According to r2SCAN meta-GGA, Hf5ZrN6 [P-3m1] has a volume of the conventional unit cell (12 atoms) of 141.8 Å³.
At the r2SCAN+U level, Li3Cr2TiO6 [C2/m] shows a volume of the conventional unit cell (Z = 2) of 215.3 Å³ and a volume per atom of 8.970 Å³.
At the r2SCAN meta-GGA level, K2Ac2Ti3O10 [I4/mmm] shows a volume of the conventional unit cell of 461.4 Å³ and a number of atoms in the cell of 34.
At the r2SCAN+D4 level, SeIBr [R3] shows a volume of the conventional unit cell (hexagonal axes) of 2044 Å³ and a number of atoms in the cell of 54.
According to PET-OMat-S (machine-learned potential), KNS3 [R3m] has a volume of the conventional unit cell (hexagonal axes) of 388.8 Å³ and a number of formula units Z of 3.
At the MACE-MPA-0 (machine-learned potential) level, Ge2TiO6 [I4/mmm] shows a volume of the conventional unit cell (Z = 2) of 167.2 Å³.
At the PET-OMat-S (machine-learned potential) level, Nb2NiAl3 [P6_3/mmc] shows a volume of the conventional unit cell of 180.1 Å³ and a number of atoms in the cell of 12.
At the r2SCAN-L level, Mg6Bi2N [Fm-3m] shows a volume of the conventional unit cell (Z = 4) of 724.4 Å³ and a volume per atom of 20.12 Å³.
According to r2SCAN+rVV10, C21H48N3NaZn [P1] has a volume of the conventional unit cell (Z = 1) of 612.0 Å³ and a volume per atom of 8.270 Å³.
At the r2SCAN+rVV10 level, CaSb2O4 [P4/mmm] shows a volume of the conventional unit cell (7 atoms) of 130.3 Å³.
According to rVV10, Cs2AgF4 [Cmce] has a volume of the conventional unit cell of 592.5 Å³, a number of formula units Z of 4 and a volume per atom of 21.16 Å³.
According to HISS, Y2Rh2In [Immm] has a volume of the conventional unit cell of 211.2 Å³ and a number of formula units Z of 2.
At the DFT (PBE) level, boron phosphide [P-6m2] shows a volume of the conventional unit cell of 20.82 Å³ and a number of atoms in the cell of 2.
At the r2SCAN meta-GGA level, Hf2Pd2Au [Cmcm] shows a volume of the conventional unit cell of 357.6 Å³ and a number of formula units Z of 4.
At the r2SCAN+rVV10 level, Sr(ClO2)2 [Ccce] shows a volume of the conventional unit cell of 430.6 Å³ and a number of atoms in the cell of 28.
According to r2SCAN meta-GGA, IrPt2B3 [P6_3/mmc] has a volume of the conventional unit cell (Z = 2) of 129.8 Å³ and a volume per atom of 10.82 Å³.
According to r2SCAN+rVV10, ordered Bi2Se2.5S0.5 [P2_1/m] has a volume of the conventional unit cell (20 atoms) of 560.0 Å³ and a volume per atom of 28.00 Å³.
At the DFT (PBEsol) level, Pb8S2Te5Se [P2/m] shows a volume of the conventional unit cell of 488.5 Å³ and a number of formula units Z of 1.
According to HSE06 hybrid DFT, magnesium gallium selenide [Fd-3m] has a volume of the conventional unit cell (56 atoms) of 1282 Å³.
According to r2SCAN meta-GGA, NbFe6Ge6 [P6/mmm] has a volume of the conventional unit cell (13 atoms) of 176.9 Å³.
At the DFT (PBE) level, ruthenium diboride [Fddd] shows a volume of the conventional unit cell (24 atoms) of 215.1 Å³.
At the SevenNet-0+D3(BJ) (machine-learned potential) level, LaPbSOCl [Pm] shows a volume of the conventional unit cell of 251.9 Å³ and a number of formula units Z of 2.
According to r2SCAN+rVV10, Cd4TeS3 [Pmn21] has a volume of the conventional unit cell of 434.6 Å³ and a number of formula units Z of 2.
According to r2SCAN+rVV10, La3PtSi3 [Imm2] has a volume of the conventional unit cell of 339.2 Å³ and a number of formula units Z of 2.